Compound  Symmetry  Case  Functional  Remark  Result
SrPdRuGe2  #119  in the SrNiRuGe2 lattice  HSE06  -  electronic DOS in a window of about ±0.2 eV centered on the Fermi energy 0.227 states/eV per atom
hcp ruthenium  #194  -  LDA  -  electronic DOS in a window of about ±0.2 eV centered on the Fermi energy 0.809 states/eV per atom
MnPdGa2  #123  -  MS-B86bl  not the ground state  electronic DOS in a window of about ±0.2 eV centered on the Fermi energy 0.362 states/eV per atom; Fermi velocity averaged over the Fermi surface 4.964 10⁵ m/s; degree of spin polarisation around EF -28.22 %; maximum local spin moment 2.457 μB
(11-20) Pt3Ni surface  #166  5.4 Å thick film  HSE06  -  electronic DOS in a window of about ±0.2 eV centered on the Fermi energy 0.404 states/eV per atom; degree of spin polarisation around EF -36.77 %; maximum local spin moment 1.446 μB